Calculated properties

Formula	Symmetry	Method	Remark	Result
V2In2Tl2O7	P-3m1, no. 164	r²SCAN+rVV10	-	total magnetic moment 0.00 μB/formula unit
CuTaO3	C2/m	DFT (PBEsol)	-	total spin moment per formula unit 0.00 μB
NiSn(BO3)2	R-3	r²SCAN+U	the magnetic order is undecided	total magnetic moment per formula unit 2.0 Bohr magnetons
Ac2FeAlO6	Fm-3m	hybrid DFT (HSE06)	-	magnetic moment 0.00 μB/formula unit
Ag8Ti	I4/mmm, no. 139	HSE12	another spin order may be lower	net moment 2.00 μB/formula unit
10H-SiC	P3m1, no. 156	r²SCAN+rVV10	-	total spin moment per formula unit 0.00 μB
HfHgS2	R-3m, no. 166	r²SCAN+D4	-	magnetic moment per formula unit 0.00 μB
AlOsCoMn	F-43m, no. 216	DFT (r2SCAN)	-	net moment per formula unit 0.00 μB
CrCl3	R-3	DFT (PBE)	-	total spin moment per formula unit 3.0 μB
La2Te2S	Pnma	hybrid DFT (HSE06)	-	magnetic moment 0.00 μB/formula unit
AlFeCo2	Fm-3m, no. 225	DFT (PBE)	-	net moment per formula unit 4.96 μB
pyrochlore Os2Cd2O7	-	DFT (r2SCAN)	-	total spin moment 0.00 μB per formula unit